Task: estimate the GW (G0W0 from r2SCAN) result for TaCs2Cl6 [Fm-3m].
Answer: separation of the spin-resolved valence band edges E_v↑ and E_v↓ 3.78 eV, abs(E_CBM↑ − E_CBM↓) 0.33 eV, quasi-particle pole strength at the valence band top 0.73 and quasi-particle pole strength at the conduction band bottom 0.75